Calculated properties

Crystal  Space group  Case  Functional  Remark  Result
TiNi₆Al₆  Immm, no. 71  -  r²SCAN  -  distance to the convex hull 95 meV per atom; cohesive energy 4.73 eV atom⁻¹; density of states at the Fermi energy 0.51 per eV per atom; unrenormalized Sommerfeld coefficient γ0 15.6 mJ/(mol K²); mass per unit volume 5.65 g/cc
B₂SeS₂  I4₁md, no. 109  -  r²SCAN  -  S_vib at 50 K 5.5 J/(mol K); S_vib at 100 K 21.0 J/(mol K); S_vib at 200 K 56.0 J/(mol K); S_vib at 298 K 87.5 J/(mol K); S_vib at 600 K 159.5 J/(mol K); S_vib at 1000 K 219.5 J/(mol K)
CoPt₆In  P4/mmm, no. 123  +0.5% (001) biaxial strain  PBEsol+DMFT  not the ground state  electronic heat capacity coefficient 64.432 mJ/(mol K²)
Y₂RuZn₂  Immm, no. 71  -  r²SCAN  -  distance to the convex hull 41 meV per atom; cohesive energy 3.87 eV atom⁻¹; density of states at the Fermi energy 0.61 per eV per atom; unrenormalized Sommerfeld coefficient γ0 7.20 mJ/(mol K²); mass per unit volume 6.75 g/cc